## CsAsO₃ in Pbcm, #57
r2SCAN results
unit cell volume: 385.6 Å³
number of formula units Z: 4
volume per atom: 19.28 Å³

## NiRhF6 in R-3
PBEsol results
unit cell volume (hexagonal axes, 24 atoms): 280.9 Å³
volume per atom: 11.71 Å³

## NbPdSi in Pnma, #62
HSE12 results
unit cell volume: 178.4 Å³
number of formula units Z: 4

## L12 FePd3 in Pm-3m
r2SCAN+rVV10 results
unit cell volume: 57.04 Å³
number of formula units Z: 1
volume per atom: 14.26 Å³

## ZnMoF6 in I4/mmm
PBEsol results
unit cell volume: 249.5 Å³
number of formula units Z: 2

## L12 ScPt3 in Pm-3m
PET-OMat-S (machine-learned potential) results
unit cell volume: 64.19 Å³
number of formula units Z: 1

## BaMoPO₆ in P312, #149
HSE06 results
remark: not the ground state
unit cell volume: 122.1 Å³
number of atoms in the cell: 9

## SbN₉ in R3̄, #148
rev-vdW-DF2 results
unit cell volume (hexagonal axes): 854.0 Å³
number of formula units Z: 6
volume per atom: 14.23 Å³

## HfTaCN in P3m1, #156
PBEsol results
unit cell volume (Z = 1): 44.72 Å³
volume per atom: 11.18 Å³

## theta-Al2Cu in I4/mcm
r2SCAN results
unit cell volume: 172.5 Å³
number of formula units Z: 4

## Pa₃WN₇ in C222₁, #20
r2SCAN results
unit cell volume: 597.1 Å³
number of atoms in the cell: 44

## ZnGeS₂ in P3m1, #156
rev-vdW-DF2 results
unit cell volume: 82.11 Å³
number of formula units Z: 1

## Na₂CdPb in Cmcm, #63
PET-MAD-S 1.6 (machine-learned potential) results
unit cell volume (16 atoms): 468.6 Å³
volume per atom: 29.29 Å³

## L12 CoPd₃
r2SCAN results
unit cell volume: 56.96 Å³
number of atoms in the cell: 4

## Y4SeS5 in Immm
r2SCAN+rVV10 results
unit cell volume (20 atoms): 490.6 Å³

## Ca₇Mn(O₂)₈ in P1, #1
r2SCAN0 results
unit cell volume: 289.2 Å³
number of atoms in the cell: 24
volume per atom: 12.05 Å³